Calculated properties

Task: estimate the DFT (PBEsol) result for Ca2LaCu (P4mm).
Answer: cell volume 122.0 Å³ and number of atoms in the cell 4

Q: What does EAM (force field) give for CoPtNi2 (I4/mmm, tetragonal)?
A: The unit cell volume (8 atoms) is 92.70 Å³.

Task: estimate the r²SCAN+U result for NiScRhO5 (P-1, triclinic).
Answer: cell volume V 174.7 Å³ and number of atoms in the cell 16

Task: estimate the HSE06 hybrid DFT result for Ti4Ge2SnPb (P2/m, monoclinic).
Answer: unit cell volume (Z = 1) 155.1 Å³